DFT results

Formula; Symmetry; Functional; Remark; Result
ScYO3; R3c; SevenNet-l3i5 (machine-learned potential); -; "volume of the conventional unit cell (hexagonal axes) 396.1 Å³; number of atoms in the cell 30"
tetragonal Zr3TiO8; P-4m2; PET-OMAD-S (machine-learned potential); -; "unit cell volume 128.9 Å³; number of formula units Z 1; volume per atom 10.74 Å³"
orthorhombic MgCu2SiS2Se2; Fmm2; MACE-MPA-0 (machine-learned potential); -; "cell volume 663.4 Å³; number of atoms in the cell 32; volume per atom 20.73 Å³"
orthorhombic MnCo3Te2Se2; Cmm2; r2SCAN meta-GGA; doubtful; volume of the unit cell (Z = 2) 359.8 Å³
orthorhombic Sc7As2Te2; Imm2; r2SCAN meta-GGA; -; "volume of the conventional unit cell 486.2 Å³; number of formula units Z 2"
monoclinic Ta2Al3; C2/m; r2SCAN meta-GGA; -; "cell volume 164.1 Å³; number of atoms in the cell 10"
Ba2ZrTiO6; P4mm; DFT (PBE); -; "cell volume V 142.1 Å³; number of formula units Z 1"
triclinic NaCu2ZrCl8; P-1; r2SCAN+rVV10; -; "volume of the conventional unit cell 285.8 Å³; number of formula units Z 1; volume per atom 23.82 Å³"
Na4Ag2SbBi; Amm2; DFT-LDA; -; "unit cell volume (16 atoms) 392.0 Å³; volume per atom 24.50 Å³"
tetragonal CoRu2Cu; P4/mmm; PET-OMat-S (machine-learned potential); -; "volume of the conventional unit cell 50.47 Å³; number of atoms in the cell 4"
WTiV2O8; Pm; MACE-MPA-0 (machine-learned potential); -; cell volume V (Z = 1) 134.0 Å³
tetragonal Ba3FeRuO7; I4mm; r2SCAN meta-GGA; -; "unit-cell volume 348.7 Å³; number of formula units Z 2; volume per atom 14.53 Å³"
triclinic Be3ZnCd2S4Se2; P1; PET-OMAD-S (machine-learned potential); -; "unit-cell volume 225.8 Å³; number of formula units Z 1; volume per atom 18.82 Å³"
monoclinic Sc3O5; C2/m; r2SCAN meta-GGA; -; "unit cell volume 354.2 Å³; number of formula units Z 4"
RbNa2NiO2; I4/mmm; DFT (PBEsol); -; "unit-cell volume (12 atoms) 200.4 Å³; volume per atom 16.70 Å³"
Ag2ZnSiO4; Pc; r2SCAN meta-GGA; -; "unit cell volume 208.2 Å³; number of atoms in the cell 16; volume per atom 13.01 Å³"